First-principles data

- NaAgIn2S4 in No. 82: DFT-LDA volume 24.2 Å³/atom
- K2CuIrH6 in No. 164: r2SCAN meta-GGA volume 13.8 Å³/atom
- NiCu3Ga2 in C2/m: r2SCAN meta-GGA volume 12.3 Å³/atom
- RaSrSiS4 in No. 11: r2SCAN+rVV10 volume 26.1 Å³/atom